First-principles data

Task: estimate the r2SCAN meta-GGA result for CaCuGe (Pnma).
Answer: ΔHf -0.52 eV/atom

Task: estimate the r2SCAN meta-GGA result for Y3Rh2Sn (P4/mmm).
Answer: ΔHf -0.82 eV/atom

Task: estimate the r2SCAN meta-GGA result for YScIrAg (F-43m).
Answer: ΔHf -0.63 eV/atom

Task: estimate the r2SCAN meta-GGA result for Au8In2Sn (Immm).
Answer: ΔHf -0.09 eV/atom